First-principles data

Ca2Pt3O8 (R-3m) by DFT-r2SCAN => bulk modulus 133 GPa
GaLaScZn (F-43m) by DFT-r2SCAN => bulk modulus 65 GPa
Ca5FSn3 (I4/mcm) by DFT-r2SCAN => bulk modulus 42 GPa
Al3NiRu (P3m1) by PET-OMat-S (machine-learned potential) => bulk modulus 137 GPa
FeIr (Pm-3m) by DFT-r2SCAN => bulk modulus 258 GPa
BCa2Pt6 (Fm-3m) by DFT-r2SCAN => bulk modulus 170 GPa
AlGaLa (Amm2) by PET-OMat-S (machine-learned potential) => bulk modulus 63 GPa
HfMgPt4Si2 (Amm2) by DFT-r2SCAN => bulk modulus 192 GPa
Bi2Ca2Cd (Cmc21) by r2SCAN+rVV10 => bulk modulus 36 GPa
GaGe2Ni9 (P4/mmm) by DFT-r2SCAN => bulk modulus 211 GPa
SrZrV2O8 (C2/m) by DFT-r2SCAN => bulk modulus 57 GPa
O4PdS (C2/c) by DFT-r2SCAN => bulk modulus 26 GPa
AgPdSr2 (P21/m) by DFT-r2SCAN => bulk modulus 36 GPa
IrRh6V (P4/mmm) by DFT-r2SCAN => bulk modulus 292 GPa
cubic Laves phase Al2Lu by DFT-r2SCAN => bulk modulus 91 GPa
Al2FeMn (P4/mmm) by MACE-MPA-0 (machine-learned potential) => bulk modulus 123 GPa